Computed values

monoclinic SnGe₂SiO₈ (space group C2/m, monoclinic); PET-OMat-S (machine-learned potential); conventional cell volume 238.9 Å³; number of formula units Z 2
trigonal Hf₂VN₃ (space group P-3m1, trigonal); PBEsol (remark: doubtful); unit cell volume (Z = 1) 62.77 Å³
cubic hafnium(IV) oxide; r²SCAN; cell volume 129.5 Å³; number of formula units Z 4
hexagonal MgRh₃B (space group P6₃/mmc, hexagonal); optB86b-vdW; volume of the unit cell 132.7 Å³; number of atoms in the cell 10
rhombohedral NaSnN (space group R3m, rhombohedral); HSE06+D3; conventional cell volume (hexagonal axes) 148.6 Å³; number of formula units Z 3
tetragonal MoGeSi (space group I4mm, tetragonal); PBEsol; conventional cell volume 84.41 Å³; number of formula units Z 2
orthorhombic hafnium pentatelluride (HfTe₅) (space group Cmcm, orthorhombic); r2SCAN+D4; conventional cell volume (24 atoms) 819.1 Å³
monoclinic PbSi₂N₄ (space group P2₁/m, monoclinic); PBEsol; unit cell volume (14 atoms) 181.4 Å³